[r2SCAN+rVV10] Ga2GeBr8 (C2/m): VB1–VB2 splitting = 0.51 eV
[r²SCAN] Ca₂ZrF₈ (I4̄2m): VB1–VB2 splitting = 0.00 eV
[r²SCAN] RbSbO(OH)₄ (P1̄): VB1–VB2 splitting = 0.00 eV
[r2SCAN+rVV10] C14H20N6O8S2Zn (P-1): VB1–VB2 splitting = 0.08 eV
[r²SCAN] Sc₂Se₃ (Immm): VB1–VB2 splitting = 0.09 eV
[r2SCAN+rVV10] SrCaAg2Br6 (R3): VB1–VB2 splitting = 0.00 eV
[r2SCAN+rVV10] C₁₃H₁₂O₂S₂ (P1̄): VB1–VB2 splitting = 0.16 eV
[r²SCAN] cubic antiperovskite Na₃OI: VB1–VB2 splitting = 0.00 eV
[r2SCAN+rVV10] CsNaO (P4/nmm): VB1–VB2 splitting = 0.00 eV
[r²SCAN] Ge₂PoO₆ (P3̄1m): VB1–VB2 splitting = 1.07 eV
[r²SCAN] Ba₂Pb₃O₈ (C2/m): VB1–VB2 splitting = 0.14 eV
[r2SCAN+rVV10] GeOF₂ (P2₁): VB1–VB2 splitting = 0.00 eV
[r²SCAN] Lu₃Au₃Sb₄ (I4̄3d): VB1–VB2 splitting = 0.00 eV
[r2SCAN+rVV10] BaAg2SnTeS3 (P1): VB1–VB2 splitting = 1.39 eV
[r2SCAN+rVV10] SrB2Se6 (Cmce): VB1–VB2 splitting = 0.26 eV
[r2SCAN+rVV10] La(OH)Br₂ (P2₁/m): VB1–VB2 splitting = 0.03 eV
[r2SCAN+rVV10] KPb₂LaCl₈ (Pmmm): VB1–VB2 splitting = 0.20 eV
[r2SCAN+rVV10] C₄H₂N₃O₄Rb (P2₁/c): VB1–VB2 splitting = 0.00 eV
[r2SCAN+rVV10] Rb8I4Br3Cl (R-3m): VB1–VB2 splitting = 0.00 eV
[r²SCAN] spinel CdAl2S4 (Fd-3m): VB1–VB2 splitting = 0.00 eV
[r2SCAN+rVV10] Na₈Sb₂Se (Immm): VB1–VB2 splitting = 0.16 eV
[r2SCAN+rVV10] CaAl2Si2-type BaCd₂As₂ (P3̄m1): VB1–VB2 splitting = 0.00 eV
[r2SCAN+rVV10] K₃AuO (Pm3̄m): VB1–VB2 splitting = 0.00 eV
[r2SCAN+rVV10] ZrH2Cl6 (C2/c): VB1–VB2 splitting = 0.04 eV